Simulation summary

* Y-Sc-Mg-Cu compound YSc2MgCu4 (R-3m): r2SCAN Im ε_inter at ħω = 3 eV 7.9, Im ε_inter at ħω = 5 eV 7.9